Calculated properties

Compound	Space group	Case	Functional	Remark	Close anti-site pair energy [eV]
orthorhombic In1 Mo1 O4	No. 65	indium–molybdenum anti-site defect pair, charge: 0	r²SCAN+U	-	1.05
tetragonal La1 Pd2 Si2	No. 139	palladium–silicon anti-site defect pair, charge: 0	r²SCAN	-	1.19
hexagonal La1 Ru3 Si2	No. 191	lanthanum–ruthenium anti-site defect pair, charge: 0	r²SCAN	ends as another defect, in which an exchanged atom lies far from the site that it was given	2.82
triclinic F10 Nb1 Sb1	No. 2	niobium–antimony anti-site defect pair, charge: 0	r²SCAN+rVV10	-	0.35
stannite-type Cu2HgSiTe4	-	copper–mercury anti-site defect pair, charge: 0	r²SCAN+rVV10	-	0.31
orthorhombic Al2 Sn2 Sr3	No. 71	aluminum–tin anti-site defect pair, charge: 0	r²SCAN	-	0.68
tetragonal As4 Cd2 Ge1 Si1	No. 82	germanium–silicon anti-site defect pair, charge: 0	r²SCAN+rVV10	-	0.02
clinoenstatite-type MgGeO3	-	germanium–magnesium anti-site defect pair, charge: 0	r²SCAN	-	2.24
tetragonal Au1 Ru1 Y2	No. 123	gold–ruthenium anti-site defect pair, charge: 0	r²SCAN	-	0.76
triclinic Ba2 Na2 O2 S4 U1	No. 2	barium–sodium anti-site defect pair, charge: 0	r²SCAN	-	0.88
La2W2O9	P-1	La and W on each other's sites, charge: 0	r²SCAN	-	4.53
monoclinic Ni1 Pd3 Si4	No. 11	nickel–palladium anti-site defect pair, charge: 0	r²SCAN	-	0.02
Sc3NiSi3	C2/m	Ni and Si on each other's sites, charge: 0	r²SCAN	-	1.72
alpha-BaAlF5	-	aluminum–barium anti-site defect pair, charge: 0	r²SCAN	ends as another defect, in which an exchanged atom lies far from the site that it was given	4.45